Computed values

r2SCAN+rVV10 predicts that hexagonal In3NiCa3Ge2 (P-62m, No. 189) has a volume of the unit cell of 198.3 Å³ and a number of atoms in the cell of 9. r2SCAN+rVV10 gives orthorhombic BiPbK (Pnma, No. 62) a volume of the unit cell of 440.2 Å³ and a number of atoms in the cell of 12. r2SCAN+rVV10 predicts that monoclinic NpPaRb2Se4 (P2/m, No. 10) has a volume of the unit cell (8 atoms) of 249.0 Å³ and a volume per atom of 31.12 Å³. rVV10 gives W2S3Se (R3m) a volume of the unit cell (hexagonal axes, 36 atoms) of 692.7 Å³. r2SCAN+rVV10 predicts that C17H14O5S (P-1) has a volume of the unit cell of 742.2 Å³, a number of atoms in the cell of 74 and a volume per atom of 10.03 Å³. PBEsol gives monoclinic GaIn5N3As3 (Cm, No. 8) a volume of the unit cell of 486.0 Å³ and a number of formula units Z of 2. r2SCAN+D3(BJ) predicts that monoclinic VMgI3Br (C2/m, No. 12) has a volume of the unit cell (24 atoms) of 764.7 Å³ and a volume per atom of 31.86 Å³. PBEsol gives rhombohedral RbScO2 (R-3m, No. 166) a volume of the unit cell (hexagonal axes, Z = 3) of 173.2 Å³ and a volume per atom of 14.43 Å³. r2SCAN+rVV10 predicts that monoclinic ReCs2Br4Cl2 (C2/m, No. 12) has a volume of the unit cell of 574.4 Å³ and a number of atoms in the cell of 18. rVV10 predicts that monoclinic CoCl2 (C2/m, No. 12) has a volume of the unit cell of 124.0 Å³ and a number of formula units Z of 2. LDA predicts that hexagonal CuZnZr (P-6m2, No. 187) has a volume of the unit cell (Z = 1) of 43.90 Å³. SCAN gives Ba5Bi2O2 (P4/mmm) a volume of the unit cell (Z = 1) of 308.1 Å³. r2SCAN predicts that hexagonal Mo3Al4Zn4O16 (P63mc, No. 186) has a volume of the unit cell (54 atoms) of 554.0 Å³ and a volume per atom of 10.26 Å³. r2SCAN+rVV10 predicts that monoclinic WRuO5 (P21/c, No. 14) has a volume of the unit cell of 308.6 Å³ and a number of formula units Z of 4. TPSS gives LaCuPdAu (Pmmm) a volume of the unit cell of 78.80 Å³ and a number of atoms in the cell of 4. BEEF-vdW predicts that TiNi3 (I4/mmm) has a volume of the unit cell (8 atoms) of 95.57 Å³ and a volume per atom of 11.95 Å³. PBE gives cubic double perovskite NbYBa2O6 a volume of the unit cell (40 atoms) of 615.0 Å³. PBEsol gives Sm4Re3Al5 (C2221) a volume of the unit cell (48 atoms) of 937.0 Å³. r2SCAN predicts that hexagonal Al3CuNi2Lu3 (P-62m, No. 189) has a volume of the unit cell (9 atoms) of 155.2 Å³ and a volume per atom of 17.25 Å³. PBEsol gives SiC (P3m1) a volume of the unit cell of 64.69 Å³ and a number of formula units Z of 3. r2SCAN+U gives Rb4Cr2I7Br2 (Pm) a volume of the unit cell of 668.1 Å³, a number of atoms in the cell of 15 and a volume per atom of 44.54 Å³. r2SCAN predicts that monoclinic ordered Si0.75Ge0.25C (Cm, No. 8) has a volume of the unit cell (32 atoms) of 342.8 Å³ and a volume per atom of 10.71 Å³. PET-OMAD-S (machine-learned potential) predicts that cubic SnRbBr3 (Pm-3m, No. 221) has a volume of the unit cell of 189.4 Å³ and a number of formula units Z of 1. LDA gives orthorhombic BaO2 (Immm, No. 71) a volume of the unit cell (6 atoms) of 103.0 Å³ and a volume per atom of 17.17 Å³. r2SCAN gives tetragonal Pt2Mg2Sr (I4/mmm, No. 139) a volume of the unit cell (10 atoms) of 215.8 Å³ and a volume per atom of 21.58 Å³. PET-MAD-S 1.6 (machine-learned potential) gives monoclinic PtPd3Te4 (C2/m, No. 12) a volume of the unit cell of 352.0 Å³, a number of atoms in the cell of 16 and a volume per atom of 22.00 Å³. PBEsol gives orthorhombic GaScB2N4 (Amm2, No. 38) a volume of the unit cell (16 atoms) of 143.0 Å³ and a volume per atom of 8.938 Å³. HSE06 predicts that orthorhombic Al2Ru3Nb (Cmmm, No. 65) has a volume of the unit cell of 167.5 Å³, a number of atoms in the cell of 12 and a volume per atom of 13.96 Å³. PW91 predicts that CaCu5-type YCu5 (P6/mmm) has a volume of the unit cell of 89.16 Å³, a number of formula units Z of 1 and a volume per atom of 14.86 Å³. optPBE-vdW predicts that orthorhombic SnO2 (Pbca, No. 61) has a volume of the unit cell of 275.9 Å³ and a number of formula units Z of 8. r2SCAN gives MgZnO2 (P4/mmm) a volume of the unit cell (4 atoms) of 38.09 Å³. r2SCAN gives orthorhombic Sn2In2Ag (Fmm2, No. 42) a volume of the unit cell of 491.3 Å³ and a number of atoms in the cell of 20.